1. Ru (0001)–monolayer SnSe2 interface: r²SCAN+rVV10 with HSE06 band edges (remark: the sheet didn't stay whole; this method failed a lab check: a barrier's change between two contacts, against spectra) electron barrier 0.300 eV, hole barrier 1.14 eV
2. Mg–CdSe (10-10) interface: r²SCAN with HSE06 band edges (remark: this method failed a lab check: a barrier's change between two contacts on one III–V crystal; this method failed a lab check: a barrier's change between two nitrides or other such compounds on Si or Ge) electron barrier -0.503 eV, hole barrier 1.92 eV
3. Ta on CdS(0001): r²SCAN with HSE06 band edges (remark: this method failed a lab check: a barrier's change between two contacts on one III–V crystal; this method failed a lab check: a barrier's change between two nitrides or other such compounds on Si or Ge) electron barrier 0.0201 eV, hole barrier 2.14 eV
4. V2H–4H-SiC (0001) interface: r²SCAN with HSE06 band edges (remark: this method failed its lab check) electron barrier 0.66 eV, hole barrier 2.47 eV
5. ScSn2 on AlP(001): r²SCAN with HSE06 band edges (remark: this method failed its lab check) electron barrier 0.11 eV, hole barrier 2.15 eV
6. I4/mmm TaNi2(110) on Pm-3m ScF3(110): r²SCAN+rVV10 with HSE06 band edges (remark: this method failed a lab check: a barrier's change between two metals on one substrate) electron barrier 2.58 eV, hole barrier 6.22 eV
7. Pt3Sn(111) on Zr-ended SrZrO3(010) (orthorhombic perovskite structure): r²SCAN+rVV10 with HSE06 band edges electron barrier 2.66 eV
8. IrSi–6H-SiC (0001) interface: r²SCAN with HSE06 band edges (remark: this method failed its lab check) electron barrier 1.77 eV, hole barrier 1.14 eV
9. NaCl-type NdSb (100) on top of monoclinic Ba3P14 (010): r²SCAN+rVV10 with HSE06 band edges (remark: this method failed a lab check: a barrier's change between two metals on one substrate; 4f levels left out) electron barrier 0.65 eV, hole barrier 1.79 eV
10. Pt (001)/ZrO2 (−111) (baddeleyite structure): r²SCAN+rVV10 with HSE06 band edges electron barrier 2.29 eV
11. Sb–BAs (001) interface: r²SCAN with HSE06 band edges (remark: this method failed a lab check: a barrier's change between two contacts on one III–V crystal; this method failed a lab check: a barrier's change between two nitrides or other such compounds on Si or Ge) electron barrier 1.63 eV, hole barrier 0.13 eV
12. TiAl (101)/YF3 (001) (β-YF3 structure): r²SCAN+rVV10 with HSE06 band edges electron barrier 3.34 eV